Simulation summary

Sn2ZrS6 (P-31m), atomically thin sheet, 2 layers
functional: rVV10
cleavage energy: 0.3 J/m2

FeWO4Cl (P4/nmm), sheet, 2 layers
functional: r2SCAN+rVV10
remark: not the ground state
cleavage energy: 0.6 J/m2

Sb2OSSe (C2/m), atomically thin sheet, 2 layers
functional: MACE-MPA-0+D3(BJ) (machine-learned potential)
cleavage energy: 0.5 J/m2

LiO2Cl (P4_2/ncm), atomically thin sheet, 3 layers
functional: rev-vdW-DF2
cleavage energy: 0.3 J/m2

Bi2Cu2O2SSe (P4mm), atomically thin sheet, 1 layer
functional: MACE-MPA-0+D3(BJ) (machine-learned potential)
cleavage energy: 2.2 J/m2

HfPt2S6 (R-3), sheet, 2 layers
functional: r2SCAN+D3(BJ)
cleavage energy: 0.4 J/m2

Hf2ZrSe6 (C2/m), sheet, 2 layers
functional: r2SCAN+D3(BJ)
cleavage energy: 0.4 J/m2

AuCoF6 (P-1), sheet, 1 layer
functional: r2SCAN+rVV10
cleavage energy: 0.4 J/m2

Hf3Te2 (I4/mmm), atomically thin sheet, 1 layer
functional: r2SCAN+D3(BJ)
cleavage energy: 0.5 J/m2

Sn3Ge2S5Se5 (Cm), atomically thin sheet, 1 layer
functional: SevenNet-l3i5+D3(BJ) (machine-learned potential)
cleavage energy: 0.3 J/m2

Pt2Hf2S3Se5 (Cm), atomically thin sheet, 2 layers
functional: PET-OMat-S+D3(BJ) (machine-learned potential)
cleavage energy: 0.5 J/m2

Mn2GeI6 (P-31m), atomically thin sheet, 1 layer
functional: r2SCAN+rVV10
remark: not the ground state
cleavage energy: 0.2 J/m2

MoZrTi2Se8 (C2/m), atomically thin sheet, 2 layers
functional: rVV10
cleavage energy: 0.5 J/m2

TaSn2S4Se2 (C2/m), sheet, 2 layers
functional: rVV10
remark: doubtful: the cells may differ in a second way, such as a distortion that only some of them made, so their differences needn't come from the stated change
cleavage energy: 0.4 J/m2

V2CS2 (P-3m1), sheet, 2 layers
functional: LDA
cleavage energy: 0.3 J/m2

ZrHfSSe3 (Cm), atomically thin sheet, 2 layers
functional: rev-vdW-DF2
cleavage energy: 0.3 J/m2